Calculated properties

r2SCAN+SOC run on NiAs-type TiSe finished: orbital contribution to the Ti magnetic moment with spins oriented along the c axis = -0.022 μB
r2SCAN+SOC run on Ta4FeB (space group P4/mcc) finished: orbital contribution to the Ta magnetic moment with spins oriented along the c axis = -0.013 μB, orbital contribution to the Fe magnetic moment with spins oriented along the c axis = 0.100 μB, tantalum orbital moment m_orb for S ∥ a = -0.001 μB, iron orbital moment m_orb for S ∥ a = 0.041 μB
r2SCAN+SOC run on L21 Ru2FeSn finished: ruthenium orbital moment m_orb for S ∥ a = 0.008 μB, iron orbital moment m_orb for S ∥ a = 0.055 μB
r2SCAN+SOC run on Fe-Ir-Pd compound FeIrPd (space group P4/nmm) finished: orbital contribution to the Fe magnetic moment with spins oriented along the c axis = 0.070 μB, orbital contribution to the Pd magnetic moment with spins oriented along the c axis = -0.002 μB